With r2SCAN, we obtain for the a-Al2O3/Pt3Pb interface (remark: a learned potential made the glass) a vacuum work function of the electrode cleaved from the insulator of 4.260 eV and an unrelaxed Wad of 0.650 J m-2.